| Crystal | Space group | Case | Method | Remark | Result |
|---|---|---|---|---|---|
| Ca₃Al₃SbSi₂O₁₄ | P321, no. 150 | 600 K | DFT-r2SCAN | - | 50% thermal conductivity accumulation frequency 189 cm-1; 90% thermal conductivity accumulation frequency 778 cm-1 |
| rubidium scandium double tungstate (RbScW₂O₈) | P2/c, no. 13 | (010) slab | band alignment in G0W0 (on r2SCAN's bands) | - | G0W0 ionization potential of the most stable surface 8.07 eV; surface G0W0 electron affinity 2.73 eV |
| C20H32CoN6O12 | P-1 | - | r2SCAN+rVV10 shifted to the HSE06 gap | - | n(589 nm) at 32° from c 1.51; index of refraction at 589 nm along a principal axis tilted 32° from b 1.82; real part of the refractive index at 589 nm with the electric field 53° off the a axis 2.07 |
| LuY(PO4)2 | I-4m2 | - | DFT-r2SCAN | - | shear modulus μ 70.2 GPa; E-modulus 183 GPa |
| Mg₄Au₃As | R-3m, no. 166 | - | DFT-r2SCAN | - | lightness in the CIE L*a*b* color space 88; CIELAB a* 1; b* value 5; metric chroma C*ab 5 |
| Cs₂NaPuCl₆ | Fm-3m, no. 225 | - | r2SCAN+U | - | calculated band gap Eg 2.06 eV |
| Sc₂In₂GaN₅ | Immm, no. 71 | (010) slab, 9.1 Å slab | BEEF-vdW | doubtful: it includes the strain energy of another functional's geometry | surface energy σ 0.82 J/m^2 |
| trimagnesium diborate (Mg₃(BO₃)₂) | Pnnm, no. 58 | - | DFT-r2SCAN | - | me* 0.46 mₑ |
| YZrNi₄Ga₂ | P-6m2, no. 187 | - | DFT-HSE06 | - | ΔHf -0.60 eV atom⁻¹ |
| Cu₂MgSiTe₃S | Cm, no. 8 | - | r2SCAN with spin–orbit coupling | The undoped crystal's own electrons and holes change the coefficient by 10 μV/K or more up to 10¹⁸ per cm³ at 900 K, and the second set's often at heavier doping and lower temperature too. Those values hang on the gap, and on giving electrons and holes the same relaxation time. r2SCAN usually makes a gap too narrow. HSE06 gives these bands a gap of 1.62 eV | thermoelectric power of the undoped crystal at 600 K -212 uV/K; thermoelectric power of the undoped crystal at 900 K -122 uV/K |
| La6CoIr2Pt | R3 | - | DFT-r2SCAN | - | density of states at the Fermi level with spin-orbit coupling 0.69 per eV per atom; cohesive energy including spin-orbit coupling 5.13 eV atom⁻¹ |
| V5Fe4P4 | I4/m | - | DFT-r2SCAN | - | ρλ along the worst axis 25.1 ×10⁻¹⁶ Ω m²; current spin polarization -58 % |